1. S1 Se1 Zn2 (space group P3m1): LDA unit-cell volume 160.5 Å³, number of formula units Z 2
2. ZnSnBi2 (space group R3m): PBEsol cell volume V (hexagonal axes, Z = 3) 403.5 Å³
3. wurtzite BN: PBEsol unit cell volume (4 atoms) 23.54 Å³
4. Be (space group P63/mmc): AM05 cell volume V (2 atoms) 15.57 Å³, volume per atom 7.785 Å³